Computed values

Formula	Space group	Functional	Remark	Result
NiNb	P4/mmm, tetragonal	PBEsol+DMFT	-	Sommerfeld coefficient γ 5.448 mJ/(mol K²)
amorphous In64Zn23W13 oxide	-	r2SCAN+rVV10	a learned potential made the glass	vibrational entropy at 300 K 2.72 k_B per atom; ZPE 62.1 meV/atom
Sr2Pt2Ga	Immm	r²SCAN	-	E<sub>hull</sub> 32 meV/atom; cohesive energy 4.47 eV/atom; DOS(E<sub>F</sub>) 0.39 per eV per atom; bare electronic specific heat coefficient γ 4.60 mJ/(mol K²); ρ 8.90 g/cm3; formation enthalpy with spin-orbit coupling -0.885 eV/atom
Ru<sub>7</sub>Hf<sub>4</sub>Si<sub>6</sub>	Im-3m, cubic	r²SCAN	-	E<sub>hull</sub> 65 meV/atom; cohesive energy 6.55 eV/atom; DOS(E<sub>F</sub>) 0.38 per eV per atom; bare electronic specific heat coefficient γ 15.3 mJ/(mol K²); ρ 10.35 g/cm3; formation enthalpy with spin-orbit coupling -0.815 eV/atom